DFT results

Q: What does HSE06 give for NiTa2O6 [P42/mnm] (on the r2SCAN+D4 structure) (remark: on the structure from r²SCAN+D4, of the electrons alone, at long wavelengths)?
A: The n is 2.20 and the Δn is 0.100.

Experiment gives Ge (Fd-3m) a refractive index of 4 (diamond, 298 K).
Q: What does r2SCAN give for Ge-I (remark: of the electrons alone, at long wavelengths)?
A: The n is 4.18 and the Δn is 0.000.

Q: What does HSE06, of the electrons alone, at long wavelengths give for Sr2Al2O5 [No. 61]?
A: The n is 1.715 and the Δn is 0.017.

Task: estimate the PBEsol+U result for CdCl2-type NiCl2 [R-3m] (remark: of the electrons alone, at long wavelengths, on the crystal relaxed again in that).
Answer: n 1.85 and Δn 0.286

Q: What does r2SCAN, of the electrons alone, at long wavelengths give for Cs6Lu8O12(O2)3 [No. 2]?
A: The n is 1.860 and the Δn is 0.072.

Experiment gives ZnF2 (P42/mnm) a refractive index of 1.497 (rutile, single crystal).
Task: estimate the HSE06+D3 result for tetragonal ZnF2 (remark: of the electrons alone, at long wavelengths).
Answer: n 1.52 and Δn 0.0312

Q: What does B3LYP give for SmAlO3 [No. 62] (remark: of the electrons alone, at long wavelengths)?
A: The n is 1.97 and the Δn is 0.0304.

Q: What does HSE06, on the structure from r2SCAN, of the electrons alone, at long wavelengths give for YWMoO6 [P312]?
A: The n is 2.348 and the Δn is 0.519.

Q: What does r2SCAN0, of the electrons alone, at long wavelengths give for Mg2Hf3O8 [No. 212]?
A: The n is 1.807 and the Δn is 0.000.

Experimentally, Al2Si2O7 (high-pressure phase) has a refractive index of 1.757 (at 589 nm, mean index, synthesised above about 100 kbar, possible OH content).
Task: estimate the r2SCAN, of the electrons alone, at long wavelengths result for Al2Si2O7 [C2/c].
Answer: n 1.646 and Δn 0.014

Task: estimate the RPBE result for BaTm2CuO5 [No. 62] (remark: of the electrons alone, at long wavelengths).
Answer: n 2.48 and Δn 0.500